Formula, Space group, System, Theory, Remark, Result
ThCr2Si2-type LaPd2As2, -, -, vdW-DF2, -, formation energy from the elements -0.74 eV per atom
AsS, Pbcn, interstitial Li, "r²SCAN+rVV10, against HSE06's band edges", -, donor CTL below the CB minimum 0.22 eV; acceptor energy level E_A measured from the top of the valence band 1.17 eV; depth of the deepest CTL from the closest band edge 0.22 eV
La2CrAlO6, "P4/mmm, no. 123", -, PBEsol+DMFT, not the ground state, max. long-lived d moment (PM state) 2.843 μ_B; maximum equal-time d-shell moment 2.998 μ_B
CsNaTcCl6, "P-31c, no. 163", -, r²SCAN+rVV10, -, Curie–Weiss temperature -12 K
Sr4BiI5, "C2/m, no. 12", "Bi-on-I antisite, Wyckoff position 2c at (0, 0, 0.5)", r²SCAN+rVV10 with HSE06 band edges, -, (+/0) CTL above the VBM 0.06 eV; (+/0) CTL below the CBM 1.92 eV; (0/-) CTL above the VBM 0.61 eV; (0/-) CTL below the CBM 1.38 eV; (-/2-) CTL above the VBM 1.62 eV; (-/2-) CTL below the CBM 0.36 eV
"amorphous germanium-selenium-sulfur (24 at.% Ge, 60 at.% Se and 16 at.% S)", -, -, r²SCAN+rVV10, a learned potential made the glass, phonon heat capacity C_v(100 K) in the harmonic approximation 0.226 kJ/(kg K); phonon heat capacity C_v(150 K) in the harmonic approximation 0.278 kJ/(kg K); phonon heat capacity C_v(200 K) in the harmonic approximation 0.306 kJ/(kg K); phonon heat capacity C_v(250 K) in the harmonic approximation 0.322 kJ/(kg K); phonon heat capacity C_v(300 K) in the harmonic approximation 0.331 kJ/(kg K); phonon heat capacity C_v(400 K) in the harmonic approximation 0.342 kJ/(kg K)
EuCu4P3, "P4/mmm, no. 123", -, r2SCAN meta-GGA, -, colour parameter L* 66; a* 2; color parameter b* -9; CIELAB chroma C* 9
BaCa4Zn5, "P4/mmm, no. 123", -, r2SCAN meta-GGA, -, "ε″ (interband, 3 eV) 5.4; ε″ (interband, 5 eV) 3.6"
Ca3Pd7Ga4, "C2/m, no. 12", -, r2SCAN meta-GGA, -, colour parameter L* 80; a* 1; color parameter b* 4; CIELAB chroma C* 4
Cs3Ag(PO4)2, "C2/m, no. 12", -, r2SCAN meta-GGA, -, E above hull 0.0 meV per atom; cohesive energy 4.48 eV per atom; density 4.18 g cm⁻³
AgMg(110) coating on rhodium silicide (001) (FeSi type), -, -, r²SCAN+rVV10, -, "work of separation W_sep 2.28 J/m^2; min(W_sep, 2γ_metal) 2.18 J/m^2; contact angle 0 deg; interlayer distance at the interface 2.11 angstrom"
SrV3O7, "Pmmn, no. 59", "Sn-for-vanadium substitution (10-fold site), sublattice concentration 1/12", MGGAC, -, total magnetic moment per cell 11 μ_B; largest local magnetic moment (spin contribution) 1.042 μ_B
C8H11N3O3S, "P-1, no. 2", -, r²SCAN+rVV10, -, ΔE(VB1–VB2) 0.00 eV
In4AsPBi2, I-4, +0.75% biaxial strain in the (001) plane, PET-MAD-S 1.6 (machine-learned potential), -, lowest zone-center optical phonon frequency (negative if imaginary) 36.98 cm^-1
α-quartz silicon dioxide, "P3221, no. 154", Sn-for-Si substitution paired with an Al-for-Si substitution, HSE06 hybrid DFT, -, net spin moment at charge 0 1 μ_B
Cu2TiS3, "C2/m, no. 12", electrons, r²SCAN + SOC, "The undoped crystal's own electrons and holes change the coefficient by 10 μV/K or more up to 10¹⁹ per cm³ at 600 K and up to 10²⁰ at 900 K, and the second set's often at heavier doping and lower temperature too. Those values, of which some even have their sign reversed, hang on the gap, and on giving electrons and holes the same relaxation time. r2SCAN usually makes a gap too narrow", max. power factor/τ (T = 300 K) 10 ×10¹⁰ W/(m K² s); max. power factor/τ (T = 600 K) 18 ×10¹⁰ W/(m K² s); max. power factor/τ (T = 900 K) 20 ×10¹⁰ W/(m K² s)
GdPo, P-6m2, -, r²SCAN+rVV10, -, magnetic moment at the Gd site 7.42 μ_B; magnetic moment at the Po site -0.06 μ_B
TaNb2, "Cmmm, no. 65", -, DFT-LDA, -, density of states N(E) averaged over approximately E_F ± 0.2 eV 1.492 states/eV per atom
Ba3In2Te4, P-3m1, -, r2SCAN meta-GGA, -, net magnetic moment μ 0.00 μB per atom
MgAs4, P41212, "temperature: 900, bands: hse06, carriers: electrons, doping: 19", r²SCAN's bands fitted to HSE06's (with spin-orbit coupling), -, E_g used (HSE06+SOC) 1.42 eV
W3Se2Te4, "P-6m2, no. 187", -, r²SCAN+rVV10, -, length of lattice vector a 3.457 angstrom; cell length c 21.57 angstrom; density 9.072 g cm⁻³; mean NN distance 2.664 angstrom; shortest Se nearest-neighbour distance 2.569 angstrom; d_max from Se to its first coordination shell 2.569 angstrom
cubic yttrium platinum antimonide (100) on tetragonal tellurium dioxide (101), -, -, r²SCAN+rVV10 with HSE06 band edges, -, valence band offset (film relative to the substrate) 2.97 eV; conduction band offset (film relative to the substrate) -0.51 eV
HfTi3Al2, "P-3m1, no. 164", -, r2SCAN meta-GGA, -, mean atoms-in-molecules (AIM) charge on Hf 0.44 e; mean atoms-in-molecules (AIM) charge on Ti 0.72 e; mean atoms-in-molecules (AIM) charge on Al -1.30 e
Y3Ni8In, "R3m, no. 160", -, r2SCAN meta-GGA, -, "ε″ (interband, 3 eV) 13; ε″ (interband, 5 eV) 7.7"